We ran r²SCAN on Zr5FePb3 (P6_3/mcm, no. 193) and found that its mean spins within spheres (Fe) is 2.35 μB. We ran r²SCAN on Ta6VMn5 (Cmmm, no. 65) and found that its mean spins within spheres (V) is 1.03 μB. When RbCoRu2O8 (C2/m, no. 12) is calculated with r²SCAN, the mean spins within spheres (Co) is 2.53 μB.